DFT results

* tetragonal InBi [P4/nmm, No. 129]: DFT (PBE) unit cell volume 125.2 Å³, number of formula units Z 2, volume per atom 31.30 Å³
* LiInTe2 [P-3m1]: PBE0+SOC unit cell volume 107.8 Å³, number of atoms in the cell 4
* Rb3Cr3Te5S [Cm]: DFT (PBEsol) unit cell volume 674.8 Å³, number of formula units Z 2
* Cu3Au-type Mg3In: DFT (LDA) unit cell volume (Z = 1) 85.52 Å³, volume per atom 21.38 Å³
* hexagonal AuAlS2 [P6_3/mmc, No. 194]: DFT (r2SCAN) unit cell volume 155.1 Å³, number of atoms in the cell 8
* orthorhombic Ca2PdPtGa4Sn2 [Amm2, No. 38]: DFT (PBEsol) unit cell volume (20 atoms) 416.6 Å³
* CaTiCo10 [P6/mmm]: DFT (PBE) (remark: doubtful) unit cell volume 157.1 Å³, number of formula units Z 1
* Zn5S3Te2 [Imm2]: DFT (PBEsol) unit cell volume 447.2 Å³, number of formula units Z 2
* monoclinic LaAsP [P2_1/c, No. 14]: r²SCAN+rVV10 unit cell volume (Z = 4) 287.5 Å³, volume per atom 23.96 Å³
* monoclinic Sn3O4 [P2_1/c, No. 14]: r²SCAN+rVV10 unit cell volume 226.0 Å³, number of atoms in the cell 14, volume per atom 16.14 Å³
* tetragonal MnCu5Sb [P4/mmm, No. 123]: DFT (LDA) unit cell volume (7 atoms) 95.08 Å³
* defect stannite HgIn2Te4: HSEsol unit cell volume (14 atoms) 479.1 Å³, volume per atom 34.22 Å³